r²SCAN gives the hafnium nitride Hf₆N (space group #163) a unscreened plasma energy of free electrons of 2.40 eV, a least unscreened plasma energy over polarisations of 2.08 eV, a lowest plasmon of 16.98 eV, a sunlight absorbed by an opaque piece of 45 %, a daylight through a 10 nm film of 22 % and a width of hyperbolic range of 0.00 eV.
r²SCAN gives the lanthanum cerium promethium nitride LaCe₃Pm₂N₆ (space group #12) a volume of 17 Å³ per atom.
r²SCAN gives intermetallic SrCaAg₂ (space group #123) an interband ε2 (3 eV) of 5.2 and an interband ε2 (5 eV) of 3.2.
r²SCAN gives amorphous Si89Ti11 oxide (remark: a learned potential made the glass) a static dielectric constant of 4.398.
r²SCAN predicts that intermetallic Ru₂RhGa₃ (space group #65) has an interband ε2 (3 eV) of 11 and an interband ε2 (5 eV) of 5.8.
r2SCAN+rVV10 gives OsI₂F₂ (space group #65) a volume of 23 Å³ per atom.
r²SCAN gives the calcium gold silicide CaAu₂Si₂ (space group #139) (remark: without LO-TO splitting) a highest zone-center phonon of 445 cm⁻¹.
r²SCAN predicts that ScIn(AsO₄)₂ (space group #119) has a distance to the next valence band of 0.08 eV.
r2SCAN+U+rVV10 predicts that chalcophanite (ZnMn₃O₇·3H₂O) (remark: the magnetic order is undecided) has a largest atomic moment of 2.61 μB, a magnetisation of 0.63 T and a lead of parallel spins over the best other order of 0.0 meV per magnetic atom.
r²SCAN predicts that intermetallic MgGa₄Al (space group #191) has a quadrupole coupling size (Ga) of 10.2 MHz, a highest NQR line (Ga) of 5.12 MHz, a field gradient Vzz (Al) of -0.70 ×10²¹ V/m², a field gradient's asymmetry (Al) of 0.06, a quadrupole coupling size (Al) of 2.48 MHz and a highest NQR line (Al) of 0.744 MHz.
GFN1-xTB (tight binding) gives Be₃ZnSeTe₃ (space group #160) a volume of 22 Å³ per atom.
r²SCAN gives intermetallic Ir₂Al₃ (space group #164) a formation energy of -0.9 eV per atom.